compound & symmetry & case & functional & remark & result & lab value \\
\hline
trigonal ScSiTe₃ & No. 162 & antimony on the tellurium site & r2SCAN+rVV10 with HSE06 band edges & - & emission width at 300 K (hole capture at charge -1) 0.21 eV & - \\
C4H5AgN2 & P21/c & - & r2SCAN+rVV10 & - & mean Bader charge (Ag) 0.51 e; mean Bader charge (C) 0.45 e; mean Bader charge (N) -1.29 e; mean Bader charge (H) 0.06 e & - \\
orthorhombic SrYCuTe₃ & No. 62 & - & r2SCAN+rVV10 & - & electrons per atom (filled shells, Y 4d) 2.0; electrons per atom (filled shells, Cu 3d) 9.8; band centre from the valence band top (filled shells, Cu 3d) -2.23 eV; electrons per atom (filled shells, Te 5s) 1.8; band centre from the valence band top (filled shells, Te 5s) -11.09 eV; electrons per atom (filled shells, Te 5p) 4.9 & - \\
orthorhombic Y₂NiPd & No. 26 & - & r2SCAN & - & mean Bader charge (Y) 1.57 e; mean Bader charge (Ni) -1.43 e; mean Bader charge (Pd) -1.71 e & - \\
monoclinic Sn₂Cu₅S₇ & No. 5 & - & PBEsol & - & calculated band gap 0.00 eV & Sn2Cu5S7 (C2): optical gap = 1.45 eV (film, 298 K, slight Cu2-xS impurity, Tauc plot) \\
TiSi₂ (111) (Fddd)/SnO (001) (P4/nmm) & - & - & r2SCAN+rVV10 & this method failed a lab check: work of separation & work of separation 0.497 J/m² & - \\
tetragonal Ba₂RhIrSi₂ & No. 115 & - & r2SCAN+rVV10 & - & bulk modulus 37 GPa & - \\
Sr2YPt4Sn3 & P-4m2 & - & r2SCAN & - & field gradient Vzz (Sr) 2.13 ×10²¹ V/m²; field gradient's asymmetry (Sr) 0.10; quadrupole coupling size (Sr) 15.7 MHz; highest NQR line (Sr) 2.62 MHz; field gradient Vzz (Y) 7.41 ×10²¹ V/m²; field gradient's asymmetry (Y) 0.00 & - \\
orthorhombic sodium tetrafluoroborate & - & - & LDA & - & formation energy -3.16 eV per atom & formation enthalpy = -1844.7 kJ/mol (298 K) \\
alpha-As2Te3 & C2/m & Hf on As's site, site 4i at 0.29 0 0.86 & HSE06 & - & transition level above valence band (+1/0) 0.74 eV; transition level below conduction band (+1/0) 0.00 eV & - \\
orthorhombic La₃MnS₆ & No. 36 & - & r2SCAN+rVV10 & - & field gradient Vzz (Mn) -7.27 ×10²¹ V/m²; field gradient's asymmetry (Mn) 0.64; quadrupole coupling size (Mn) 58.0 MHz; highest NQR line (Mn) 16.3 MHz & - \\
trigonal Pt₂Ag & No. 164 & - & PBEsol & - & formation energy 0.00 eV per atom & - \\
HfMoN & P4/nmm & Se substituting for N, 1 in 8 & BEEF-vdW & - & density of states within about 0.4 eV of the Fermi level 0.397 states/eV per atom & - \\
trigonal Rh₃Zn₂As & No. 164 & - & PBEsol & - & formation energy -0.42 eV per atom & - \\
monoclinic RbNp₂F₈ & No. 12 & - & r2SCAN & - & nearest neighbours (Np–F) 2.32 Å; nearest neighbours (Rb–F) 2.89 Å & - \\
V5Mo2Cr & Pbam & - & r2SCAN & - & electrons per atom (filled shells, V 3d) 3.9; band centre from the Fermi level (filled shells, V 3d) -1.64 eV; electrons per atom (filled shells, Mo 4d) 5.5; band centre from the Fermi level (filled shells, Mo 4d) -2.33 eV; electrons per atom (filled shells, Cr 3d) 5.2; band centre from the Fermi level (filled shells, Cr 3d) -1.62 eV & - \\
cubic FeN (iron mononitride) & No. 216 & - & r2SCAN & - & electrons per atom (filled shells, Fe 3d) 6.1; band centre from the valence band top (filled shells, Fe 3d) -3.96 eV; electrons per atom (filled shells, N 2p) 4.4; band centre from the valence band top (filled shells, N 2p) -4.27 eV & - \\
orthorhombic Mn₂CoGe & No. 44 & (0 1 0) surface & r2SCAN & - & surface energy 1.53 J/m² & - \\
Tl3CeY3Se8 & R-3m & - & r2SCAN+rVV10 & - & mean Bader basin volume (Tl) 31.6 Å³; mean Bader basin volume (Ce) 19.4 Å³; mean Bader basin volume (Y) 15.3 Å³; mean Bader basin volume (Se) 36.0 Å³ & - \\
Cd4Sn3GeAs8 & C2 & - & HSE06 & - & calculated band gap 0.26 eV & - \\
trigonal Mn₂Co₃Ga & No. 164 & - & LDA & - & calculated band gap 0.00 eV & - \\
tetragonal MgLaNiSi₂ & No. 119 & fixed MgLaPdSi₂ cell & PBEsol & - & calculated band gap 0.00 eV & - \\
tetragonal ScB₄P₅ & No. 82 & - & PBEsol & - & hole mass (harmonic mean over directions) 0.548 m_e & - \\
MoO₂ (001) (P4₂/mnm)/RuSi (100) (P2₁3) & - & - & r2SCAN+rVV10 & this method failed a lab check: work of separation & work of separation 2.97 J/m² & - \\